Simulation summary

| Formula | Symmetry | Case | Theory | Result |
|---|---|---|---|---|
| tetragonal Mg₄RhCu | #97 | shear strain of +4.5% between the [110] and [001] directions | r2SCAN meta-GGA | lowest optical phonon at the zone centre (negative if imaginary) 98.23 cm⁻¹ |
| tetragonal MgCd₂Zn₂O₅ | #119 | - | GGA-PBEsol | lowest optical phonon at the zone centre (negative if imaginary) 52.86 cm⁻¹; onset of strong absorption (10 per μm) 2.159 eV; reflectance at 589 nm 14.35 %; refractive index at 589 nm 2.091; extinction coefficient at 589 nm 0.460; refractive index at 193 nm 2.008 |
| orthorhombic B₃N₂P | #44 | biaxial ε∥ = -1.5%, (100) plane | r2SCAN meta-GGA | lowest optical phonon at the zone centre (negative if imaginary) 381.7 cm⁻¹; mean lattice thermal conductivity at 300 K 187.2 W/(m K); mean lattice thermal conductivity at 300 K with a single isotope of each element 211.0 W/(m K) |
| hexagonal Hf₂TiMnAl₃ | #183 | ε_[112̄0] = +1%, uniaxial | GGA-PBEsol | lowest optical phonon at the zone centre (negative if imaginary) 113.6 cm⁻¹ |